BeSiP2 (space group Amm2); PET-OMat-S (machine-learned potential); cell volume (32 atoms) 539.0 Å³
AlGeTe<sub>3</sub> (space group P-31m); r2SCAN+rVV10; cell volume 298.5 Å³; number of atoms in the cell 10
Sc<sub>8</sub>ZrTi<sub>9</sub>B<sub>36</sub> (space group R-3m); DFT (r2SCAN); cell volume (hexagonal axes, 162 atoms) 1500 Å³; volume per atom 9.260 Å³
Cs2Au3H6 (space group C2/m); DFT (r2SCAN); cell volume (Z = 2) 462.9 Å³
SrEuH<sub>2</sub>I<sub>2</sub> (space group P4mm); r2SCAN+rVV10; cell volume (6 atoms) 151.6 Å³
NaGaPH (space group P3m1); PET-MAD-S 1.6 (machine-learned potential); cell volume 69.37 Å³; number of formula units Z 1
Ni<sub>5</sub>N (space group Cmmm); DFT (r2SCAN); cell volume (Z = 4) 241.2 Å³
Mg<sub>2</sub>Y<sub>3</sub>In (space group P-3m1); DFT (PBEsol); cell volume (Z = 1) 156.0 Å³
LaScNiP<sub>2</sub> (space group P6<sub>3</sub>mc); DFT (r2SCAN); cell volume 190.3 Å³; number of atoms in the cell 10; volume per atom 19.03 Å³
U<sub>2</sub>AsP (space group C2/c); r2SCAN+rVV10; cell volume 378.9 Å³; number of formula units Z 4
MoSi2-type Ti<sub>2</sub>Zn (space group I4/mmm); DFT (r2SCAN); cell volume (Z = 2) 96.48 Å³; volume per atom 16.08 Å³
Pd3CuZn (space group Cmcm); DFT (r2SCAN); cell volume 276.8 Å³; number of atoms in the cell 20
Rb<sub>2</sub>LaBiTe<sub>4</sub> (space group P2/m); DFT-LDA; cell volume (Z = 1) 301.2 Å³
Ru<sub>5</sub>Co<sub>3</sub> (space group P3m1); DFT (PBEsol); cell volume 98.57 Å³; number of atoms in the cell 8
ZnBe<sub>3</sub>Se<sub>4</sub> (space group P-43m); DFT (r2SCAN); cell volume 148.6 Å³; number of formula units Z 1; volume per atom 18.57 Å³
NaBi<sub>3</sub>O<sub>4</sub>Br<sub>2</sub> (space group Amm2); DFT (r2SCAN); cell volume 393.4 Å³; number of atoms in the cell 20; volume per atom 19.67 Å³
SrLa<sub>3</sub>Ru (space group Pm-3m); DFT (r2SCAN); cell volume 186.8 Å³; number of formula units Z 1
TiMo2SiC4 (space group P3m1); hybrid DFT (HSE06); cell volume (8 atoms) 95.47 Å³; volume per atom 11.93 Å³
AgCu2Sn4 (space group R-3m); DFT (r2SCAN); cell volume (hexagonal axes) 448.4 Å³; number of formula units Z 3; volume per atom 21.35 Å³
chalcopyrite BeSnAs<sub>2</sub>; r2SCAN+rVV10; cell volume (16 atoms) 352.0 Å³
AuAlTe<sub>2</sub> (space group R-3m); DFT (PBE); cell volume (hexagonal axes) 294.9 Å³; number of formula units Z 3
IrY4I5 (space group C2/m, #12); r2SCAN+rVV10; cell volume 677.4 Å³; number of formula units Z 2
Mg5RhAg (space group P4/mmm); DFT (PBEsol); cell volume 136.0 Å³; number of formula units Z 1
Pt<sub>2</sub>SeS (space group P4<sub>2</sub>); GFN1-xTB (tight binding); cell volume 300.1 Å³; number of formula units Z 4
PtNi<sub>3</sub> (space group R-3m); MACE-MPA-0 (machine-learned potential); cell volume (hexagonal axes, Z = 3) 149.4 Å³
ZnAlRhO<sub>4</sub> (space group Imma); DFT (r2SCAN); cell volume (Z = 4) 285.6 Å³; volume per atom 10.20 Å³
C15 ZrMo<sub>2</sub>; MS2; cell volume 433.2 Å³; number of atoms in the cell 24
CuNb (space group Pm-3m); DFT (PBEsol); cell volume 29.45 Å³; number of atoms in the cell 2
AgCo (space group P3m1); EAM (force field); cell volume 57.07 Å³; number of formula units Z 2; volume per atom 14.27 Å³
Zn<sub>2</sub>Be<sub>3</sub>Te<sub>5</sub> (space group I-4m2); DFT-LDA; cell volume 475.2 Å³; number of atoms in the cell 20; volume per atom 23.76 Å³
Hg2Zn5STe6 (space group R3m); SevenNet-0+D3(BJ) (machine-learned potential); cell volume (hexagonal axes, Z = 3) 1203 Å³
In<sub>2</sub>NiAg<sub>2</sub>Cu<sub>7</sub> (space group Pmm2); r2SCAN+rVV10; cell volume (12 atoms) 164.7 Å³